DFT results

orthorhombic Ge5SnSe4Te2 in No. 25 by PBEsol → unit cell volume (12 atoms) 283.4 Å³, volume per atom 23.62 Å³